Computed values

AgGaMg2S4 (No. 121)
functional: GGA-PBEsol
volume of the conventional unit cell: 347.3 Å³
number of formula units Z: 2

RhSn (P63/mmc)
functional: HISS
volume of the conventional unit cell (Z = 2): 74.36 Å³
volume per atom: 18.59 Å³

Ba3Pt2Sb4 (No. 12)
functional: r2SCAN+rVV10
volume of the conventional unit cell (Z = 2): 559.1 Å³
volume per atom: 31.06 Å³

BiZnO2Cl (P4mm)
functional: r2SCAN meta-GGA
volume of the conventional unit cell: 89.60 Å³
number of formula units Z: 1

Cl6LiOs (No. 148)
functional: HSE06 hybrid DFT
volume of the conventional unit cell (hexagonal axes, Z = 3): 572.7 Å³

AgAl (No. 198)
functional: GGA-PBEsol
volume of the conventional unit cell: 130.9 Å³
number of formula units Z: 4

beta-YF3-type F3Yb
functional: r2SCAN meta-GGA
volume of the conventional unit cell (16 atoms): 189.1 Å³

F6Na2Pu (No. 150)
functional: r2SCAN meta-GGA
volume of the conventional unit cell: 111.4 Å³
number of atoms in the cell: 9

BiCo (No. 194)
functional: DFT-LDA
volume of the conventional unit cell (4 atoms): 69.77 Å³

HfMnZn4 (No. 216)
functional: r2SCAN meta-GGA
volume of the conventional unit cell (24 atoms): 358.3 Å³

F8HgMg3 (No. 47)
functional: GGA-PBE
volume of the conventional unit cell: 157.1 Å³
number of formula units Z: 1
volume per atom: 13.10 Å³

Sc2RuCu (Fm-3m)
functional: GGA-PBEsol
volume of the conventional unit cell: 257.5 Å³
number of formula units Z: 4